[r2SCAN with HSE06 band edges] monoclinic YSeO3F (No. 11), fluorine antisite on the oxygen site (F(O)), site 2e at 0.08 0.25 0.48, in the growth that favours it most: formation energy with Fermi level at valence band top (charge +1) = -0.84 eV, formation energy with Fermi level at valence band top (charge 0) = 1.40 eV, formation energy with Fermi level at valence band top (charge -1) = 4.65 eV
[r2SCAN with HSE06 band edges] tetragonal Ga2MgGeN4 (No. 121), silicon incorporated on the gallium sublattice (Si(Ga)), in the growth that favours it most: formation energy with Fermi level at valence band top (charge +1) = -1.26 eV, formation energy with Fermi level at valence band top (charge 0) = 2.13 eV
[r2SCAN with HSE06 band edges] PbFCl-type NdSF, sulfur interstitial (S(i)), in the growth that favours it most: formation energy with Fermi level at valence band top (charge +2) = 1.80 eV, formation energy with Fermi level at valence band top (charge +1) = 2.45 eV, formation energy with Fermi level at valence band top (charge 0) = 3.15 eV
[r2SCAN with HSE06 band edges] Ag2BeSnS4 (I-4), Sn vacancy, in the growth that favours it most (remark: further charges may be stable): formation energy with Fermi level at valence band top (charge -4) = 10.02 eV
[r2SCAN with HSE06 band edges] tetragonal AlZn2CuS4 (No. 121), magnesium incorporated on the aluminum sublattice (Mg(Al)), in the growth that favours it most (remark: further charges may be stable): formation energy with Fermi level at valence band top (charge 0) = 1.05 eV, formation energy with Fermi level at valence band top (charge -1) = 1.57 eV
[r2SCAN with HSE06 band edges] Ba(AsF6)F (P-1), interstitial H, in the growth that favours it most: formation energy with Fermi level at valence band top (charge +1) = -3.17 eV, formation energy with Fermi level at valence band top (charge 0) = 1.73 eV, formation energy with Fermi level at valence band top (charge -1) = 5.54 eV
[r2SCAN with HSE06 band edges] tetragonal germania, sulfur incorporated on the oxygen sublattice (S(O)), in the growth that favours it most (remark: further charges may be stable): formation energy with Fermi level at valence band top (charge 0) = 3.98 eV
[r2SCAN+rVV10 with HSE06 band edges] orthorhombic Ba4SeS3 (No. 65), fluorine incorporated on the sulfur sublattice (F(S)), site 4e at 0.25 0.25 0, in the growth that favours it most (remark: further charges may be stable): formation energy with Fermi level at valence band top (charge +1) = -2.09 eV, formation energy with Fermi level at valence band top (charge 0) = 0.87 eV
[r2SCAN with HSE06 band edges] sulvanite-type copper niobium sulfide, hydrogen interstitial (H(i)), in the growth that favours it most: formation energy with Fermi level at valence band top (charge +1) = 0.66 eV, formation energy with Fermi level at valence band top (charge 0) = 2.21 eV, formation energy with Fermi level at valence band top (charge -1) = 3.96 eV
[r2SCAN with HSE06 band edges] tetragonal GaZn2AgSe4 (No. 121), hydrogen interstitial (H(i)), in the growth that favours it most: formation energy with Fermi level at valence band top (charge +1) = 0.66 eV, formation energy with Fermi level at valence band top (charge -1) = 3.58 eV
[r2SCAN with HSE06 band edges] tetragonal Li8N2Se (No. 109), magnesium incorporated on the lithium sublattice (Mg(Li)), site 8b at 0 0.15 0.19, in the growth that favours it most (remark: further charges may be stable): formation energy with Fermi level at valence band top (charge +1) = -1.06 eV, formation energy with Fermi level at valence band top (charge -1) = 5.59 eV
[r2SCAN with HSE06 band edges] monoclinic Bi2CaO4 (No. 15), lanthanum incorporated on the calcium sublattice (La(Ca)), site 8f at 0.05 0.1 0.42, in the growth that favours it most: formation energy with Fermi level at valence band top (charge +1) = -2.21 eV, formation energy with Fermi level at valence band top (charge -1) = 4.55 eV
[r2SCAN with HSE06 band edges] rhombohedral CdMgO2 (No. 166), nitrogen incorporated on the oxygen sublattice (N(O)), in the growth that favours it most: formation energy with Fermi level at valence band top (charge +2) = 1.86 eV, formation energy with Fermi level at valence band top (charge 0) = 3.69 eV, formation energy with Fermi level at valence band top (charge -1) = 5.48 eV
[r2SCAN+rVV10 with HSE06 band edges] monoclinic bismuth telluroiodide (No. 11), bismuth-site vacancy (V(Bi)), in equilibrium with the phases into which the crystal would decompose: formation energy with Fermi level at valence band top (charge +1) = 1.32 eV, formation energy with Fermi level at valence band top (charge 0) = 2.28 eV, formation energy with Fermi level at valence band top (charge -1) = 2.73 eV, formation energy with Fermi level at valence band top (charge -2) = 3.98 eV, formation energy with Fermi level at valence band top (charge -3) = 4.94 eV
[r2SCAN with HSE06 band edges] monoclinic Ca5Si2N6 (No. 12), lanthanum incorporated on the calcium sublattice (La(Ca)), site 4g at 0 0.19 0, in the growth that favours it most (remark: further charges may be stable): formation energy with Fermi level at valence band top (charge +1) = -1.93 eV
[r2SCAN with HSE06 band edges] β-zinc pyrophosphate, lithium incorporated on the zinc sublattice (Li(Zn)), in the growth that favours it most (remark: further charges may be stable): formation energy with Fermi level at valence band top (charge 0) = 1.45 eV, formation energy with Fermi level at valence band top (charge -1) = 2.70 eV
[r2SCAN with HSE06 band edges] orthorhombic VMg2N3 (No. 36), dysprosium incorporated on the magnesium sublattice (Dy(Mg)), in the growth that favours it most (remark: further charges may be stable): formation energy with Fermi level at valence band top (charge +1) = -1.51 eV, formation energy with Fermi level at valence band top (charge 0) = 1.07 eV
[r2SCAN with HSE06 band edges] tetragonal Ti2Tb2O5S2 (No. 139), titanium-site vacancy (V(Ti)), in the growth that favours it most: formation energy with Fermi level at valence band top (charge +2) = 5.47 eV, formation energy with Fermi level at valence band top (charge -3) = 7.55 eV, formation energy with Fermi level at valence band top (charge -4) = 8.01 eV
[r2SCAN+rVV10 with HSE06 band edges] tetragonal SnCdCuAgSe4 (No. 82), cadmium antisite on the silver site (Cd(Ag)), in the growth that favours it most: formation energy with Fermi level at valence band top (charge +1) = -0.18 eV, formation energy with Fermi level at valence band top (charge 0) = 0.43 eV
[r2SCAN with HSE06 band edges] wurtz-stannite MgCu2SiSe4, zinc incorporated on the copper sublattice (Zn(Cu)), in the growth that favours it most (remark: further charges may be stable): formation energy with Fermi level at valence band top (charge +1) = -0.19 eV, formation energy with Fermi level at valence band top (charge -1) = 4.08 eV
[r2SCAN+rVV10 with HSE06 band edges] Ba2GeAs2 (P21/c), interstitial H, in the growth that favours it most: formation energy with Fermi level at valence band top (charge +1) = 0.91 eV, formation energy with Fermi level at valence band top (charge 0) = 1.29 eV, formation energy with Fermi level at valence band top (charge -1) = 1.84 eV
[r2SCAN with HSE06 band edges] monoclinic lithium boron nitride (No. 14), oxygen incorporated on the nitrogen sublattice (O(N)), site 4e at 0.49 0.2 0.13, in the growth that favours it most: formation energy with Fermi level at valence band top (charge +1) = -1.55 eV, formation energy with Fermi level at valence band top (charge 0) = 1.81 eV, formation energy with Fermi level at valence band top (charge -1) = 5.49 eV
[r2SCAN+rVV10 with HSE06 band edges] orthorhombic Ge4Se9 (No. 29), selenium-site vacancy (V(Se)), site 4a at 0.15 0.3 0.09, in the growth that favours it most (remark: further charges may be stable): formation energy with Fermi level at valence band top (charge 0) = 1.20 eV, formation energy with Fermi level at valence band top (charge -1) = 2.91 eV, formation energy with Fermi level at valence band top (charge -2) = 4.77 eV
[r2SCAN with HSE06 band edges] rhombohedral K3B6O10Br (No. 160), oxygen-site vacancy (V(O)), site 3a at 0 0 0.66, in the growth that favours it most (remark: further charges may be stable): formation energy with Fermi level at valence band top (charge +2) = -3.22 eV, formation energy with Fermi level at valence band top (charge +1) = -0.08 eV, formation energy with Fermi level at valence band top (charge 0) = 3.06 eV
[r2SCAN+rVV10 with HSE06 band edges] orthorhombic Te2SO7 (No. 31), hydrogen interstitial (H(i)), in the growth that favours it most (remark: The perfect crystal gains by a distortion that a defect or a carrier set off in another calculation, so it is probably unstable at 0 K, and these numbers are for the undistorted form): formation energy with Fermi level at valence band top (charge +1) = -1.50 eV, formation energy with Fermi level at valence band top (charge 0) = 1.60 eV, formation energy with Fermi level at valence band top (charge -1) = 4.48 eV
[r2SCAN+rVV10 with HSE06 band edges] LaMg3Bi3 (R-3), Ce on La's site, in the growth that favours it most (remark: further charges may be stable): formation energy with Fermi level at valence band top (charge 0) = -0.01 eV, formation energy with Fermi level at valence band top (charge -1) = 1.38 eV
[r2SCAN with HSE06 band edges] InAl3N4 (Cm), In vacancy, in equilibrium with the phases into which the crystal would decompose: formation energy with Fermi level at valence band top (charge +3) = 3.62 eV, formation energy with Fermi level at valence band top (charge +2) = 4.20 eV, formation energy with Fermi level at valence band top (charge 0) = 5.63 eV, formation energy with Fermi level at valence band top (charge -1) = 7.35 eV, formation energy with Fermi level at valence band top (charge -2) = 9.57 eV, formation energy with Fermi level at valence band top (charge -3) = 12.56 eV
[r2SCAN with HSE06 band edges] Zn2GaPN4 (I-4), O on N's site, in equilibrium with the phases into which the crystal would decompose (remark: further charges may be stable): formation energy with Fermi level at valence band top (charge +1) = -1.68 eV, formation energy with Fermi level at valence band top (charge -1) = 5.91 eV
[r2SCAN with HSE06 band edges] orthorhombic Sn2MgO5 (No. 63), chlorine incorporated on the oxygen sublattice (Cl(O)), site 8f at 0 0.05 0.12, in the growth that favours it most (remark: further charges may be stable): formation energy with Fermi level at valence band top (charge +1) = -1.40 eV, formation energy with Fermi level at valence band top (charge -1) = 6.32 eV
[r2SCAN+rVV10 with HSE06 band edges] MgCdGe2As4 (I-4), C on As's site, in the growth that favours it most: formation energy with Fermi level at valence band top (charge 0) = 3.02 eV, formation energy with Fermi level at valence band top (charge -1) = 3.04 eV
[r2SCAN+rVV10 with HSE06 band edges] BaGa2As2 (P21/c), P on As's site, site 4e at 0.29 0.11 0.97, in the growth that favours it most: formation energy with Fermi level at valence band top (charge +2) = 1.01 eV, formation energy with Fermi level at valence band top (charge 0) = 0.04 eV, formation energy with Fermi level at valence band top (charge -1) = 1.99 eV, formation energy with Fermi level at valence band top (charge -2) = 3.72 eV
[r2SCAN with HSE06 band edges] KTP-type KSnO5P, barium incorporated on the potassium sublattice (Ba(K)), site 4a at 0.13 0.78 0.26, in the growth that favours it most (remark: further charges may be stable): formation energy with Fermi level at valence band top (charge +1) = -2.79 eV, formation energy with Fermi level at valence band top (charge -1) = 6.65 eV